Al4Cd3ZnAs4O4 (P1, no. 1) | DFT-r2SCAN | unit cell volume: 290.3 Å³ | number of formula units Z: 1
Sb3Te7 (C2/m, no. 12) | r²SCAN+rVV10 | unit cell volume: 1302 Å³ | number of atoms in the cell: 40